CdI2 (cadmium iodide), 2D form, 180°-twisted bilayer with I directly above non-interfacial I | PBE+D3(BJ) | adhesion energy between the two layers: 0.214 J m⁻²
BiSbSe2Te, 2D form, two monolayers stacked with a 180° twist, selenium above antimony | PBE+D3(BJ) | adhesion energy between the two layers: 0.389 J m⁻²